DFT results

Crystal & Space group & Theory & Result \\
\hline
La12Co5Ir & C2/m & r2SCAN+rVV10 & nearest-neighbour bond length d(La–Co) 2.74 Å; nearest-neighbour bond length d(La–Ir) 2.85 Å \\
C10H14N2O8P2Zn2 & P21/c & r2SCAN+rVV10 & nearest-neighbour bond length d(Zn–O) 1.90 Å \\
NaCeTi2O6 & R32 & r2SCAN+U & nearest-neighbour bond length d(Ti–O) 1.95 Å; nearest-neighbour bond length d(Ce–O) 2.38 Å; nearest-neighbour bond length d(Na–O) 2.40 Å \\
calcium tetraboride & #127 & r²SCAN & first-neighbor distance r(B–B) 1.69 Å; nearest-neighbour bond length d(Ca–B) 2.74 Å \\
Cs2AgCuF6 & #139 & r2SCAN+U & nearest-neighbour bond length d(Cu–F) 1.92 Å; nearest-neighbour bond length d(Ag–F) 2.05 Å; nearest-neighbour bond length d(Cs–F) 3.06 Å \\
Sc12MoC7 & #148 & r²SCAN & nearest-neighbour bond length d(Sc–C) 2.21 Å; nearest-neighbour bond length d(Mo–C) 2.28 Å \\
CaYIr & #12 & r²SCAN & first-neighbor distance r(Ir–Ir) 2.67 Å; nearest-neighbour bond length d(Y–Ir) 2.78 Å; nearest-neighbour bond length d(Ca–Ir) 2.98 Å \\
Hg2TeS & #122 & r2SCAN+rVV10 & nearest-neighbour bond length d(Hg–S) 2.57 Å; nearest-neighbour bond length d(Hg–Te) 2.82 Å \\
InCrTe3 & #11 & r2SCAN+rVV10 & nearest-neighbour bond length d(Cr–Te) 2.75 Å; nearest-neighbour bond length d(In–Te) 2.79 Å \\
AgV2O6H & #15 & r²SCAN & nearest-neighbour bond length d(O–H) 1.20 Å; nearest-neighbour bond length d(V–O) 1.62 Å; nearest-neighbour bond length d(Ag–O) 2.24 Å \\
Gd2MgCoO6 & R-3 & r2SCAN+U & nearest-neighbour bond length d(Co–O) 1.87 Å; nearest-neighbour bond length d(Mg–O) 2.02 Å; nearest-neighbour bond length d(Gd–O) 2.28 Å \\
Ag2AlTeSe4 & #1 & r2SCAN+rVV10 & nearest-neighbour bond length d(Al–Se) 2.37 Å; nearest-neighbour bond length d(Ag–Se) 2.55 Å; nearest-neighbour bond length d(Te–Se) 2.60 Å \\
Ga6Sn & #125 & r²SCAN & first-neighbor distance r(Ga–Ga) 2.54 Å; nearest-neighbour bond length d(Ga–Sn) 3.08 Å \\
SrIr3Ge2 & #191 & r²SCAN & nearest-neighbour bond length d(Ir–Ge) 2.50 Å; nearest-neighbour bond length d(Sr–Ge) 3.30 Å \\
LaSiAs3 & Pna21 & r²SCAN & nearest-neighbour bond length d(Si–As) 2.31 Å; first-neighbor distance r(As–As) 2.50 Å; nearest-neighbour bond length d(La–As) 3.08 Å \\
CsInPo2 & #140 & r2SCAN+rVV10 & nearest-neighbour bond length d(In–Po) 2.92 Å; first-neighbor distance r(Cs–Cs) 3.81 Å \\